Simulation summary

Cu-Au-Sn compound Cu2Au8Sn (space group Cmmm) by r2SCAN meta-GGA → unit cell volume 384.3 Å³, number of atoms in the cell 22
CrIrGa2 (space group Fm-3m) by DFT (PBEsol) → volume of the unit cell 218.9 Å³, number of formula units Z 4
rubidium gallium telluride (RbGaTe2) (space group P63/mmc) by PET-OMat-S (machine-learned potential) → volume of the conventional unit cell 270.6 Å³, number of formula units Z 2
AlGeO3 (space group P-31m) by r2SCAN meta-GGA → volume of the unit cell 116.5 Å³, number of atoms in the cell 10, volume per atom 11.65 Å³
TaHf5 (space group P-62m) by SevenNet-0 (machine-learned potential) (remark: doubtful: it relaxed to a cell whose proportions differ from the given one's by over 8%) → cell volume V (Z = 1) 130.5 Å³, volume per atom 21.75 Å³
wurtzite AlP (space group P63mc) by DFT (PBEsol) → unit cell volume (4 atoms) 81.88 Å³
PbBPO5 (space group P3221) by mBEEF → unit cell volume 289.7 Å³, number of formula units Z 3
monoclinic cobalt diarsenide by r2SCAN meta-GGA → cell volume (12 atoms) 184.0 Å³, volume per atom 15.33 Å³